DFT results

When CuFeF₆ (R3̄, #148) is calculated with DFT-PBE, the conventional cell volume (hexagonal axes) is 325.4 Å³ and the number of formula units Z is 3.
When B2 CoAl (Pm3̄m, #221) is calculated with DFT-r2SCAN, the conventional cell volume is 22.45 Å³ and the number of formula units Z is 1.
We ran r²SCAN+rVV10 on CaTh4Co4 (Pmmn) and found that its conventional cell volume (18 atoms) is 401.8 Å³.
When TiNbNi₂ (Pm, #6) is calculated with DFT-r2SCAN, the conventional cell volume (Z = 13) is 705.6 Å³.
When RhCo₃ (P6̄m2, #187) is calculated with MACE-MPA-0 (machine-learned potential), the conventional cell volume is 48.10 Å³ and the number of formula units Z is 1.
When MoSn2 (P6222) is calculated with PET-MAD-S 1.6 (machine-learned potential), the conventional cell volume (Z = 3) is 174.2 Å³ and the volume per atom is 19.36 Å³.
We ran DFT-r2SCAN on SrLaMnN₄ (P2₁/m, #11) and found that its conventional cell volume is 219.2 Å³, its number of atoms in the cell is 14 and its volume per atom is 15.66 Å³.
We ran DFT-r2SCAN on NaN3 (R-3m) and found that its conventional cell volume (hexagonal axes) is 172.2 Å³ and its number of formula units Z is 3.
When TaMo (Cmmm, #65) is calculated with DFT-PBE, the conventional cell volume is 67.65 Å³ and the number of atoms in the cell is 4.
When TiZrTaS₆ (P3m1, #156) is calculated with BEEF-vdW (remark: doubtful: it relaxed to a cell whose proportions differ from the given one's by over 8%), the conventional cell volume is 200.1 Å³ and the number of atoms in the cell is 9.
When Zn₄SO₃ (P3m1, #156) is calculated with MACE-MPA-0 (machine-learned potential), the conventional cell volume is 113.1 Å³ and the number of atoms in the cell is 8.
We ran DFT-r2SCAN on NbV₃Se₁₀ (P1, #1) and found that its conventional cell volume (Z = 1) is 304.0 Å³.